DFT results

r2SCAN run on hexagonal Ga₃IrLa₃Si₂ (space group P6̄2m), Ir-193 Mossbauer data finished: Ir isomer shift relative to Ir metal = 0.39 mm/s
r2SCAN run on AgIr2F11 (space group I4/mcm), 193Ir Mössbauer spectrum finished: Ir isomer shift relative to Ir metal = -0.65 mm/s